Simulation summary

PBE+D4 gives sphalerite ZnTe a direction-averaged hole mass mh (harmonic mean) of 0.190 m₀. As measured, it has a hole mass of 0.6 m_e (zinc blende, single value).

DFT (PBEsol) gives rock-salt SrS (ε_biax = +3.6% in the (001) plane, all other strains zero) a direction-averaged hole mass mh (harmonic mean) of 0.525 m₀, an E_strain of 26.23 meV atom⁻¹ and a half-trace of the in-plane stress tensor (compression negative) of 3.997 GPa.

WC gives Mg2GeZnO4 (R3m) a direction-averaged hole mass mh (harmonic mean) of 2.362 m₀.

DFT (PBEsol) gives zinc-blende ZnS (F-43m) ((001) in-plane biaxial strain of +1.5%) a direction-averaged hole mass mh (harmonic mean) of 0.375 m₀ and an E_strain of 1.923 meV atom⁻¹. Experimentally, unstrained ZnS (zincblende, F-43m) has a hole mass of 0.59 m_e (300 K).

PBE+D3(BJ) gives GaBP2 (R3m) a direction-averaged hole mass mh (harmonic mean) of 0.265 m₀, a polycrystalline shear modulus in the Voigt-Reuss-Hill approximation of 81.04 GPa, a Young's modulus (Voigt–Reuss–Hill average) of 194.7 GPa, a c11 of 208.9 GPa and a c12 of 46.73 GPa.

DFT (PBE) predicts that AgCsP2S6 (Imm2) (remark: doubtful) has a direction-averaged hole mass mh (harmonic mean) of 1.524 m₀.

DFT (PBEsol) predicts that Na2GeO3 (Cmc2_1) has a direction-averaged hole mass mh (harmonic mean) of 3.266 m₀.

DFT (PBEsol) predicts that Na4H3I (Pm-3m) has a direction-averaged hole mass mh (harmonic mean) of 1.290 m₀, a polycrystalline shear modulus in the Voigt-Reuss-Hill approximation of 12.22 GPa, a Young's modulus (Voigt–Reuss–Hill average) of 30.08 GPa, a frequency of the highest optical mode at Γ in the computed cell of 510.7 cm⁻¹, a Poisson's ratio (Voigt–Reuss–Hill average) of 0.231 and a longitudinal sound velocity vl (polycrystalline) of 4.107 km s⁻¹.